{"compound": "Ru₅Si₃", "space_group": "Pbam", "system": "V_Si×, Wyckoff site 4h, x = 0.13, y = 0.86, z = 0.5, silicon-rich growth", "method": "r²SCAN", "remark": "ends as Ru on Si's site beside a vacancy of Ru", "defect formation energy [eV]": 2.77}
{"compound": "Sn₄AlSb₅", "space_group": "R3m", "method": "r2SCAN+rVV10", "average Bader charge of Al [e]": 1.79, "average Bader charge of Sn [e]": 0.33, "average Bader charge of Sb [e]": -0.62}